DFT results

Task: estimate the r²SCAN result for monoclinic Ni₈AlB₂ (No. 12).
Answer: energy above the convex hull 100 meV per atom, E_coh per atom 5.08 eV per atom, total DOS at the Fermi energy 0.59 per eV per atom, bare electronic specific heat coefficient γ 15.2 mJ/(mol K²) and crystal density 7.86 g cm⁻³

Task: estimate the r²SCAN result for monoclinic Cu₁₁Al₉ (No. 10).
Answer: energy above the convex hull 5 meV per atom, E_coh per atom 3.99 eV per atom, total DOS at the Fermi energy 0.21 per eV per atom, bare electronic specific heat coefficient γ 10.0 mJ/(mol K²) and crystal density 5.78 g cm⁻³

Task: estimate the r²SCAN result for rhombohedral LiPd₂Al₄ (No. 166).
Answer: energy above the convex hull 0.0 meV per atom, E_coh per atom 4.12 eV per atom, total DOS at the Fermi energy 0.29 per eV per atom, bare electronic specific heat coefficient γ 4.83 mJ/(mol K²) and crystal density 5.08 g cm⁻³

Task: estimate the r²SCAN result for hexagonal Zr₆SiBi₂ (No. 189).
Answer: energy above the convex hull 0.0 meV per atom, E_coh per atom 5.43 eV per atom, total DOS at the Fermi energy 0.35 per eV per atom, bare electronic specific heat coefficient γ 7.38 mJ/(mol K²), crystal density 8.14 g cm⁻³ and formation energy E_f calculated with spin–orbit coupling (SOC) -0.586 eV per atom

Task: estimate the r2SCAN+rVV10 result for rhombohedral ScPSe₃ (No. 148).
Answer: energy above the convex hull 105 meV per atom, E_coh per atom 4.09 eV per atom, total DOS at the Fermi energy 0.40 per eV per atom, bare electronic specific heat coefficient γ 4.70 mJ/(mol K²) and crystal density 4.37 g cm⁻³

Task: estimate the r²SCAN result for rhombohedral Y₄ScAl₂ (No. 166).
Answer: energy above the convex hull 85 meV per atom, E_coh per atom 4.17 eV per atom, total DOS at the Fermi energy 1.01 per eV per atom, bare electronic specific heat coefficient γ 16.66 mJ/(mol K²) and crystal density 4.02 g cm⁻³

Task: estimate the r2SCAN+rVV10 result for Ag5Te2Se (C2/c).
Answer: energy above the convex hull 97 meV per atom, E_coh per atom 2.94 eV per atom, total DOS at the Fermi energy 0.51 per eV per atom, bare electronic specific heat coefficient γ 9.68 mJ/(mol K²), crystal density 7.20 g cm⁻³ and formation energy E_f calculated with spin–orbit coupling (SOC) 0.007 eV per atom

Q: What does r²SCAN give for Cs6Au2O (P21/c)?
A: The energy above the convex hull is 29 meV per atom, the E_coh per atom is 2.07 eV per atom, the total DOS at the Fermi energy is 0.61 per eV per atom, the bare electronic specific heat coefficient γ is 12.96 mJ/(mol K²), the crystal density is 4.49 g cm⁻³ and the formation energy E_f calculated with spin–orbit coupling (SOC) is -0.515 eV per atom.

Q: What does r²SCAN give for tetragonal Ga₄Sn (No. 139)?
A: The energy above the convex hull is 133 meV per atom, the E_coh per atom is 2.79 eV per atom, the total DOS at the Fermi energy is 0.36 per eV per atom, the bare electronic specific heat coefficient γ is 4.30 mJ/(mol K²), the crystal density is 6.48 g cm⁻³ and the formation energy E_f calculated with spin–orbit coupling (SOC) is 0.135 eV per atom.

Task: estimate the r2SCAN+U result for orthorhombic Sr₂La₂CuMnO₈ (No. 47).
Answer: energy above the convex hull 59 meV per atom, total DOS at the Fermi energy 0.06 per eV per atom, bare electronic specific heat coefficient γ 2.0 mJ/(mol K²) and crystal density 6.27 g cm⁻³

Task: estimate the r²SCAN result for rhombohedral Mg₂Zn₃Ge (No. 166).
Answer: energy above the convex hull 128 meV per atom, E_coh per atom 2.00 eV per atom, total DOS at the Fermi energy 0.29 per eV per atom, bare electronic specific heat coefficient γ 4.08 mJ/(mol K²) and crystal density 5.13 g cm⁻³

Q: What does r²SCAN give for Au3Sn2 (P-3m1)?
A: The energy above the convex hull is 57 meV per atom, the E_coh per atom is 3.41 eV per atom, the total DOS at the Fermi energy is 0.32 per eV per atom, the bare electronic specific heat coefficient γ is 3.75 mJ/(mol K²), the crystal density is 12.26 g cm⁻³ and the formation energy E_f calculated with spin–orbit coupling (SOC) is -0.046 eV per atom.

Q: What does r²SCAN give for orthorhombic Nb₆VW (No. 38)?
A: The energy above the convex hull is 38 meV per atom, the E_coh per atom is 6.40 eV per atom, the total DOS at the Fermi energy is 0.97 per eV per atom, the bare electronic specific heat coefficient γ is 18.32 mJ/(mol K²), the crystal density is 9.51 g cm⁻³ and the formation energy E_f calculated with spin–orbit coupling (SOC) is 0.009 eV per atom.

Task: estimate the r²SCAN result for Mg3Zr3N (Fd-3m).
Answer: energy above the convex hull 93 meV per atom, E_coh per atom 4.36 eV per atom, total DOS at the Fermi energy 0.68 per eV per atom, bare electronic specific heat coefficient γ 11.13 mJ/(mol K²) and crystal density 4.58 g cm⁻³

Q: What does r²SCAN give for orthorhombic Sc₂Rh₂Ga (No. 71)?
A: The energy above the convex hull is 71 meV per atom, the E_coh per atom is 5.28 eV per atom, the total DOS at the Fermi energy is 0.52 per eV per atom, the bare electronic specific heat coefficient γ is 6.10 mJ/(mol K²) and the crystal density is 6.96 g cm⁻³.

Q: What does r²SCAN give for Eu2GeOsO8 (C2)?
A: The energy above the convex hull is 0.0 meV per atom, the E_coh per atom is 5.48 eV per atom, the total DOS at the Fermi energy is 0.45 per eV per atom, the bare electronic specific heat coefficient γ is 12.6 mJ/(mol K²) and the crystal density is 7.58 g cm⁻³.